formula	space group	functional	calculated Eg [eV]
Cs2BaSrCl6	Fm-3m	HSE06	6.14